Calculated properties

## orthorhombic CrMg$_{2}$CaSe$_{4}$ (Fmmm)
PBEsol results
remark: not the ground state; doubtful: it relaxed to a cell whose proportions differ from the given one's by over 8%
volume of the conventional unit cell (32 atoms): 671.8 Å³
volume per atom: 20.99 Å³

## monoclinic NbTlSe$_{3}$ (P2$_{1}$/c)
r2SCAN+rVV10 results
volume of the conventional unit cell (Z = 4): 512.2 Å³

## AgSbS2 (P4mm)
PBEsol+D3 results
volume of the conventional unit cell (4 atoms): 82.47 Å³
volume per atom: 20.62 Å³

## monoclinic Cd$_{3}$PbSe$_{2}$S$_{2}$ (C2)
r2SCAN results
volume of the conventional unit cell: 462.1 Å³
number of formula units Z: 2

## cubic VF$_{3}$ (Pm-3m)
MS1 results
volume of the conventional unit cell (Z = 1): 58.16 Å³

## trigonal W$_{4}$Sn$_{9}$Se$_{4}$S$_{19}$ (P3)
HSE06+D3 results
volume of the conventional unit cell (Z = 1): 784.1 Å³

## VIr2Zn (P4/mmm)
r2SCAN results
volume of the conventional unit cell: 54.70 Å³
number of atoms in the cell: 4
volume per atom: 13.67 Å³

## ordered Ba₀.₅Ca₀.₅SrZnBi₂ (Cm, monoclinic)
r2SCAN results
volume of the conventional unit cell (20 atoms): 681.4 Å³
volume per atom: 34.07 Å³

## YMn2Cd (R3m)
MACE-MPA-0 (machine-learned potential) results
volume of the conventional unit cell (hexagonal axes, 12 atoms): 240.7 Å³

## trigonal VBiO$_{4}$ (P3$_{2}$21)
PBE results
volume of the conventional unit cell: 331.9 Å³
number of formula units Z: 3
volume per atom: 18.44 Å³

## MgPbS2 (Pmmn)
PBEsol results
volume of the conventional unit cell: 173.9 Å³
number of atoms in the cell: 8

## hexagonal Ni$_{2}$Sc$_{2}$N$_{3}$Cl$_{3}$ (P-6m2)
SevenNet-l3i5 (machine-learned potential) results
volume of the conventional unit cell: 152.7 Å³
number of formula units Z: 1

## trigonal TaWN$_{2}$ (P3m1)
PET-MAD-S 1.6 (machine-learned potential) results
volume of the conventional unit cell: 49.43 Å³
number of atoms in the cell: 4

## orthorhombic IrBaGe$_{3}$ (Cmmm)
r2SCAN results
volume of the conventional unit cell: 456.6 Å³
number of atoms in the cell: 20

## Pd2Co3Pt2Ni (I-4m2)
PBEsol results
volume of the conventional unit cell: 204.6 Å³
number of atoms in the cell: 16
volume per atom: 12.79 Å³

## ideal β-cristobalite GeO2 (Fd-3m)
rigid-ion Morse (force field) results
volume of the conventional unit cell: 499.2 Å³
number of atoms in the cell: 24
volume per atom: 20.80 Å³